TiO₂ (titanium dioxide) (#227); r2SCAN; electronic permittivity by r2SCAN 2.99 [experiment: TiO2 (rutile, P42/mnm): electronic permittivity = 7.37 (weighted mean over directions)]
Mg₂ZnSe₂S (#36); r2SCAN; electronic permittivity by r2SCAN 4.63
Ca2Pd3O8 (C2/m); r2SCAN; electronic permittivity by r2SCAN 6.24
Hf₃ZrO₈ (#2); r2SCAN; electronic permittivity by r2SCAN 4.62